Formula & Symmetry & Functional & Hole mass (at 17° from b) [m_e] & Hole mass (at 7° from [11−1]) [m_e] & Hole mass (at 31° from [1−11]) [m_e] \\
\hline
C₄H₃₂Ca₃O₂₆P₂ & P1̄, no. 2 & r²SCAN+rVV10 & 4.0 & 6.2 & 34 \\